MoP4O12 in C2/c was studied in r2SCAN+U, where its ΔHf equals -2.26 eV/atom.